GePTe [Pnna]; r²SCAN+rVV10; IE (monolayer): 5.37 eV; electron affinity EEA of the free-standing monolayer: 3.81 eV; overall nucleus-to-nucleus thickness of the 2D sheet: 4.06 Å; center-to-center distance between adjacent layers in the bulk: 6.69 Å; minimum interatomic separation between neighbouring layers: 3.74 Å